Computed values

formula & space group & theory & remark & result \\
\hline
B2PN & P4/mmm & DFT (PBE) & - & cell volume V (4 atoms) 32.73 Å³ \\
SnH & P42/mmc & PET-OMAD-S (machine-learned potential) & doubtful: it relaxed to a cell whose proportions differ from the given one's by over 8% & cell volume 64.30 Å³; number of atoms in the cell 4 \\